Computed values

- spinel MgGa2O4 in Fd-3m: HSE06+BSE refractive index at 589 nm including excitonic effects 1.881 [experiment: refractive index 2 (spinel, single crystal, at 300 nm, ellipsometry)]
- LiBiO2 in P21/m: HSE06+BSE refractive index at 589 nm including excitonic effects 2.405
- CsLuO₂ in #194: HSE06+BSE refractive index at 589 nm including excitonic effects 2.040
- NaYOsH₆ in #216, pressure: 8 GPa: HSE06+BSE refractive index at 589 nm including excitonic effects 2.464